| Crystal | Symmetry | Theory | Remark | Result |
|---|---|---|---|---|
| ordered Si1.5Ge0.5C | No. 8 | vdW-DF3-opt2 | doubtful: it includes the strain energy of another functional's geometry | formation enthalpy 0.28 eV/atom |
| lithium silver bromide LiAgBr2 | No. 115 | r2SCAN+rVV10 | - | electric field gradient Vzz at Li 0.025 ×10²¹ V/m²; asymmetry parameter η of the Li EFG tensor 0.00; unsigned quadrupole coupling constant (QCC) of Li 0.025 MHz; Li NQR frequency ν_NQR (highest line) 0.012 MHz; electric field gradient Vzz at Ag -1.80 ×10²¹ V/m²; asymmetry parameter η of the Ag EFG tensor 0.00 |